## monoclinic In7Ga8Al16IrO48 in No. 3
DFT-HSE06 results
computed band gap including spin-orbit coupling: 2.32 eV
density ρ: 4.96 g/cm³
ΔE vs. competing phases: 111 meV per atom